Simulation summary

* BiIn3Te2 in I4/mmm: PBEsol + spin-orbit coupling resistivity rise at 300 K 0.34 % per K, resistivity at 77 K 5.5 μΩ cm, resistivity of 8nm wire along best of three axes at 300 K 37 μΩ cm, current weighted mean free path at 300 K 7.2 nm, Drude lifetime at 300 K 6.6 fs, electronic thermal conductivity by Wiedemann Franz at 300 K 30 W/(m K)
* La2IrAu3Ge4 in P4mm: DFT (r2SCAN) resistivity rise at 300 K 0.35 % per K, resistivity at 77 K 5.8 μΩ cm, resistivity of 8nm wire along best of three axes at 300 K 39 μΩ cm, current weighted mean free path at 300 K 6.8 nm, Drude lifetime at 300 K 8.9 fs, electronic thermal conductivity by Wiedemann Franz at 300 K 26 W/(m K)
* DyPt4In4 in P63/mmc: DFT (r2SCAN) resistivity rise at 300 K 0.35 % per K, resistivity at 77 K 3.0 μΩ cm, resistivity of 8nm wire along best of three axes at 300 K 22 μΩ cm, current weighted mean free path at 300 K 10 nm, Drude lifetime at 300 K 13 fs, electronic thermal conductivity by Wiedemann Franz at 300 K 50 W/(m K)
* Tm2AlSi2 in Immm: DFT (r2SCAN) resistivity rise at 300 K 0.39 % per K, resistivity at 77 K 2.9 μΩ cm, resistivity of 8nm wire along best of three axes at 300 K 24 μΩ cm, current weighted mean free path at 300 K 7.4 nm, Drude lifetime at 300 K 11 fs, electronic thermal conductivity by Wiedemann Franz at 300 K 30 W/(m K)
* titanium monosulfide in P63/mmc: DFT (r2SCAN) resistivity rise at 300 K 0.39 % per K, resistivity at 77 K 5.5 μΩ cm, resistivity of 8nm wire along best of three axes at 300 K 60 μΩ cm, current weighted mean free path at 300 K 3.6 nm, Drude lifetime at 300 K 8.5 fs, electronic thermal conductivity by Wiedemann Franz at 300 K 14 W/(m K)
* A15 Nb3Te: PBEsol + spin-orbit coupling resistivity rise at 300 K 0.37 % per K, resistivity at 77 K 4.5 μΩ cm, resistivity of 8nm wire along best of three axes at 300 K 49 μΩ cm, current weighted mean free path at 300 K 4.1 nm, Drude lifetime at 300 K 7.4 fs, electronic thermal conductivity by Wiedemann Franz at 300 K 23 W/(m K)
* Zr5Sn3B in P63/mcm: DFT (r2SCAN) resistivity rise at 300 K 0.37 % per K, resistivity at 77 K 9.2 μΩ cm, resistivity of 8nm wire along best of three axes at 300 K 35 μΩ cm, current weighted mean free path at 300 K 4.8 nm, Drude lifetime at 300 K 12 fs, electronic thermal conductivity by Wiedemann Franz at 300 K 13 W/(m K)
* Ca3AuIn3Ge2 in P-62m: DFT (r2SCAN) resistivity rise at 300 K 0.35 % per K, resistivity at 77 K 4.3 μΩ cm, resistivity of 8nm wire along best of three axes at 300 K 62 μΩ cm, current weighted mean free path at 300 K 18 nm, Drude lifetime at 300 K 24 fs, electronic thermal conductivity by Wiedemann Franz at 300 K 31 W/(m K)
* Ti4GaC3 MAX phase: DFT (r2SCAN) resistivity rise at 300 K 0.42 % per K, resistivity at 77 K 2.4 μΩ cm, resistivity of 8nm wire along best of three axes at 300 K 30 μΩ cm, current weighted mean free path at 300 K 13 nm, Drude lifetime at 300 K 26 fs, electronic thermal conductivity by Wiedemann Franz at 300 K 38 W/(m K)
* CrSi2-type tantalum digermanide: PBEsol + spin-orbit coupling resistivity rise at 300 K 0.36 % per K, resistivity at 77 K 6.3 μΩ cm, resistivity of 8nm wire along best of three axes at 300 K 53 μΩ cm, current weighted mean free path at 300 K 5.8 nm, Drude lifetime at 300 K 8.8 fs, electronic thermal conductivity by Wiedemann Franz at 300 K 18 W/(m K)
* HfCu2P2 in P-3m1: PBEsol + spin-orbit coupling resistivity rise at 300 K 0.38 % per K, resistivity at 77 K 2.9 μΩ cm, resistivity of 8nm wire along best of three axes at 300 K 50 μΩ cm, current weighted mean free path at 300 K 19 nm, Drude lifetime at 300 K 28 fs, electronic thermal conductivity by Wiedemann Franz at 300 K 36 W/(m K)
* YScPd in Pnma: DFT (r2SCAN) resistivity rise at 300 K 0.35 % per K, resistivity at 77 K 22 μΩ cm, resistivity of 8nm wire along best of three axes at 300 K 90 μΩ cm, current weighted mean free path at 300 K 2.1 nm, Drude lifetime at 300 K 8.8 fs, electronic thermal conductivity by Wiedemann Franz at 300 K 6.4 W/(m K)
* ScRuRhIn in Pmmm: DFT (r2SCAN) resistivity rise at 300 K 0.36 % per K, resistivity at 77 K 1.4 μΩ cm, resistivity of 8nm wire along best of three axes at 300 K 18 μΩ cm, current weighted mean free path at 300 K 17 nm, Drude lifetime at 300 K 26 fs, electronic thermal conductivity by Wiedemann Franz at 300 K 86 W/(m K)
* Cu3Au-type TiPt3: PBEsol + spin-orbit coupling resistivity rise at 300 K 0.36 % per K, resistivity at 77 K 3.1 μΩ cm, resistivity of 8nm wire along best of three axes at 300 K 70 μΩ cm, current weighted mean free path at 300 K 26 nm, Drude lifetime at 300 K 51 fs, electronic thermal conductivity by Wiedemann Franz at 300 K 37 W/(m K)
* Y4Co3Ga16 in P4/mmm: DFT (r2SCAN) resistivity rise at 300 K 0.36 % per K, resistivity at 77 K 4.0 μΩ cm, resistivity of 8nm wire along best of three axes at 300 K 55 μΩ cm, current weighted mean free path at 300 K 16 nm, Drude lifetime at 300 K 25 fs, electronic thermal conductivity by Wiedemann Franz at 300 K 28 W/(m K)
* ThAu2 in P6/mmm: PBEsol + spin-orbit coupling resistivity rise at 300 K 0.34 % per K, resistivity at 77 K 4.8 μΩ cm, resistivity of 8nm wire along best of three axes at 300 K 28 μΩ cm, current weighted mean free path at 300 K 7.6 nm, Drude lifetime at 300 K 11 fs, electronic thermal conductivity by Wiedemann Franz at 300 K 34 W/(m K)